Calculated properties

- C6H4B2O4 (Pbca): r2SCAN+rVV10 hole effective mass along the b axis 11 m_e, effective hole mass parallel to a 31 m_e
- Ru2WP (P4/mmm): r2SCAN unscreened Drude plasma energy 5.83 eV, lowest principal unscreened plasma frequency 5.57 eV, solar absorptance αs (opaque) 40 %, fraction of daylight transmitted by a 10-nm-thick film 10 %, width of the energy range where the principal components of Re ε differ in sign 0.00 eV, interband ε2 averaged over 800–2500 nm 24
- Sn2Sb2Se5 (P-3m1): vdW-DF3-opt1 (remark: doubtful: it includes the strain energy of another functional's geometry) enthalpy of formation -0.35 eV/atom [measured: Sn2Sb2Se5 (phase not stated): formation enthalpy -338.6 kJ/mol, or -0.3899 eV/atom (298 K, EMF)]
- PaBiCl2F6 (Pmmn): r2SCAN+rVV10 electric field gradient Vzz at Cl 16.8 ×10²¹ V/m², Cl-site field-gradient asymmetry parameter 0.14, modulus of the chlorine nuclear quadrupole coupling e²Qq/h 33.1 MHz, highest zero-field quadrupole resonance frequency of the Cl nuclei 16.6 MHz